DFT results

When CaTe2 (calcium telluride) (space group I4/mcm) is calculated with HSE06 with spin–orbit coupling, the undoped Seebeck coefficient (a, 600 K) is -37 μV/K, the undoped Seebeck coefficient (a, 900 K) is -46 μV/K, the undoped Seebeck coefficient (c, 300 K) is 391 μV/K, the undoped Seebeck coefficient (c, 600 K) is 242 μV/K and the undoped Seebeck coefficient (c, 900 K) is 178 μV/K.
When V_{Cu} in stannite HgCu2SiTe4 (in the growth limit that most favours this defect) is calculated with r2SCAN+rVV10 with HSE06 band edges, the formation energy with Fermi level in mid gap is 0.03 eV.
When Na3LiNp2Se6 (sodium lithium neptunium selenide) (space group C2/m) is calculated with r2SCAN+rVV10, the cohesive energy is 4.14 eV/atom, the density is 5.68 g/cm³ and the formation energy with spin-orbit coupling is -1.547 eV/atom.
When In4S2SeTe3 (space group Imm2) (fixed Sb4S2SeTe3 cell) is calculated with r2SCAN, the mean distance to the nearest neighbour is 2.882 Å and the mean distance from the In site to its first shell of neighbours is 3.031 Å.